Computed values

Crystal	Symmetry	Case	Theory	Remark	Result
SbPO$_{4}$	P2$_{1}$/m, #11	S at the O position (S$_{\mathrm{O}}$), at (0.39, 0.25, 0.55) on a 2e lattice site	r2SCAN+rVV10 with HSE06 band edges	further charges may be stable	zero-phonon line (ZPL) for electron capture at q = +1 4.38 eV; lattice relaxation energy for electron capture by the +1 charge state 1.05 eV; mean energy of the phonons coupled to electron capture by a center of charge +1 57 meV; HR factor S, lower limit (e⁻ capture, charge state +1) 18.4; classical ΔE$_{b}$ for nonradiative electron capture at charge +1 2.63 eV; peak photon energy emitted if electron capture by the +1 charge state is radiative 3.33 eV
Ag2InAlTe4	I-4	Ni on In's site	r2SCAN+rVV10 with HSE06 band edges	-	zero-phonon line (ZPL) for electron capture at q = 0 0.99 eV; lattice relaxation energy for electron capture by the 0 charge state 0.15 eV; mean energy of the phonons coupled to electron capture by a center of charge 0 18 meV; HR factor S, lower limit (e⁻ capture, charge state 0) 8.6; classical ΔE$_{b}$ for nonradiative electron capture at charge 0 1.15 eV; peak photon energy emitted if electron capture by the 0 charge state is radiative 0.84 eV
Sn2O3	R-3	S on O's site	r2SCAN+rVV10 with HSE06 band edges	-	zero-phonon line for hole capture in charge state -2 2.10 eV; relaxation energy for hole capture in charge state -2 1.04 eV; avg. phonon energy (h⁺ capture at q = -2) 28 meV; lower bound on the electron–phonon coupling strength (Huang–Rhys S) for hole capture at defect charge -2 37.5; free-to-bound emission peak (radiative hole capture, initial q = -2) 1.06 eV
wurtzite MgTe	P63mc	I on Te's site	r2SCAN+rVV10 with HSE06 band edges	further charges may be stable	zero-phonon line for hole capture in charge state -1 3.18 eV; relaxation energy for hole capture in charge state -1 0.79 eV; avg. phonon energy (h⁺ capture at q = -1) 23 meV; lower bound on the electron–phonon coupling strength (Huang–Rhys S) for hole capture at defect charge -1 35.0; ΔE$_{b}$ (classical, nonradiative hole capture, q = -1) 1.82 eV; free-to-bound emission peak (radiative hole capture, initial q = -1) 2.39 eV